Cs3Cm(PO4)2 in P-3m1 by r2SCAN -> net moment 0.00 μB per formula unit
Cs3CmSb2O6 in P-3m1 by r2SCAN -> net moment 0.00 μB per formula unit
CmBS3 in Pna21 by r2SCAN -> net moment 0.00 μB per formula unit